Calculated properties

[DFT-r2SCAN] Ca2H2(CN2) in P-3m1: electron DOS mass mde = 2.4 m_e, electron effective density of states (Nc) at 300 K = 9.2e+19 per cm³, gap to the next-higher conduction band = 1.53 eV, hole effective mass mh* = 1.5 m_e, valence-band density-of-states effective mass = 5.2 m_e, effective density of states in the valence band at 300 K = 3e+20 per cm³
[DFT-r2SCAN] ordered Hf0.5Ti0.5O2 in P1: electron DOS mass mde = 9.5 m_e, electron effective density of states (Nc) at 300 K = 7.3e+20 per cm³, gap to the next-higher conduction band = 0.09 eV, hole effective mass mh* = 4.6 m_e, valence-band density-of-states effective mass = 4.9 m_e, effective density of states in the valence band at 300 K = 2.7e+20 per cm³
[r2SCAN+rVV10] ordered CsI0.5Br0.5 in R-3m: electron DOS mass mde = 0.37 m_e, electron effective density of states (Nc) at 300 K = 5.6e+18 per cm³, gap to the next-higher conduction band = 1.57 eV, hole effective mass mh* = 5.2 m_e, valence-band density-of-states effective mass = 7.8 m_e, effective density of states in the valence band at 300 K = 5.4e+20 per cm³
[r2SCAN+rVV10] Rb3CeTb2S6 in C2/m: electron DOS mass mde = 1.0 m_e, electron effective density of states (Nc) at 300 K = 2.5e+19 per cm³, energy separation to the next conduction band of the same spin = 0.18 eV, absolute energy difference between the majority- and minority-spin conduction band edges = 0.06 eV, valence-band density-of-states effective mass = 20 m_e, effective density of states in the valence band at 300 K = 2.3e+21 per cm³
[r2SCAN+rVV10] DyLa2Cs3Te6 in C2/m: electron DOS mass mde = 1.3 m_e, electron effective density of states (Nc) at 300 K = 3.7e+19 per cm³, gap to the next-higher conduction band = 0.24 eV, hole effective mass mh* = 0.74 m_e, valence-band density-of-states effective mass = 1.3 m_e, effective density of states in the valence band at 300 K = 3.9e+19 per cm³
[r2SCAN+rVV10] RbZnCl3 in Cmc21: electron DOS mass mde = 0.43 m_e, electron effective density of states (Nc) at 300 K = 7e+18 per cm³, gap to the next-higher conduction band = 1.10 eV, hole effective mass mh* = 2.2 m_e, valence-band density-of-states effective mass = 4.4 m_e, effective density of states in the valence band at 300 K = 2.3e+20 per cm³
[r2SCAN+rVV10] Cs3AsTe3 in C2/m: electron DOS mass mde = 3.1 m_e, electron effective density of states (Nc) at 300 K = 1.4e+20 per cm³, gap to the next-higher conduction band = 0.51 eV, hole effective mass mh* = 1.2 m_e, valence-band density-of-states effective mass = 2.6 m_e, effective density of states in the valence band at 300 K = 1.1e+20 per cm³
[DFT-r2SCAN] AgLiKPS4 in I-4: electron DOS mass mde = 0.79 m_e, electron effective density of states (Nc) at 300 K = 1.8e+19 per cm³, gap to the next-higher conduction band = 1.38 eV, hole effective mass mh* = 1.0 m_e, valence-band density-of-states effective mass = 0.94 m_e, effective density of states in the valence band at 300 K = 2.3e+19 per cm³